Formula; Space group; Theory; Energy separation to the next band at the valence band maximum [eV]
rhombohedral gallium monosulfide; R3m; a calculation of effective masses (r2SCAN on HSE06+D3's structure, without spin-orbit coupling); 1.65
monoclinic Zn₃SeS₂; Cc; a calculation of effective masses (r2SCAN on HSE06's structure, without spin-orbit coupling); 0.03
HfSnTe4; Cmc21; DFT (r2SCAN); 0.57